[DFT-r2SCAN] Ca₃Pu₂MoN₆ (C2/m): states at Fermi level with spin-orbit coupling = 0.48 per eV per atom
[DFT-r2SCAN] FePd₂Au (P4/mmm): states at Fermi level with spin-orbit coupling = 0.32 per eV per atom
[DFT-r2SCAN] Li₂AuBi (F4̄3m): states at Fermi level with spin-orbit coupling = 0.07 per eV per atom
[DFT-r2SCAN] TiPd₈Sn₂ (C2/m): states at Fermi level with spin-orbit coupling = 0.46 per eV per atom
[DFT-r2SCAN] Nb₆InSn (Amm2): states at Fermi level with spin-orbit coupling = 0.73 per eV per atom
[DFT-r2SCAN] Ti₆AuBi (Pm3̄): states at Fermi level with spin-orbit coupling = 0.73 per eV per atom
[DFT-r2SCAN] Li₂PaGeSe₄ (P2/m): states at Fermi level with spin-orbit coupling = 0.22 per eV per atom
[DFT-r2SCAN] Ba₃Sn₁₁ (Immm): states at Fermi level with spin-orbit coupling = 0.50 per eV per atom
[DFT-r2SCAN] SrEuCd₂Sn₂ (P3m1): states at Fermi level with spin-orbit coupling = 0.14 per eV per atom
[DFT-r2SCAN] CaPt2In7 (I4/mmm): states at Fermi level with spin-orbit coupling = 0.30 per eV per atom
[DFT-r2SCAN] Y3Sn2Si2 (C2/m): states at Fermi level with spin-orbit coupling = 0.44 per eV per atom
[r²SCAN+rVV10] CoTaSe2 (P21/c): states at Fermi level with spin-orbit coupling = 0.11 per eV per atom
[DFT-r2SCAN] PdPt₂Zn₈ (Immm): states at Fermi level with spin-orbit coupling = 0.26 per eV per atom
[r²SCAN+rVV10] Ca₁₁Bi₁₀ (I4/mmm): states at Fermi level with spin-orbit coupling = 0.18 per eV per atom
[DFT-r2SCAN] Sc₅Ir₂Sn₄ (Pbam): states at Fermi level with spin-orbit coupling = 0.42 per eV per atom
[DFT-r2SCAN] MgRuPtGa (F-43m): states at Fermi level with spin-orbit coupling = 0.30 per eV per atom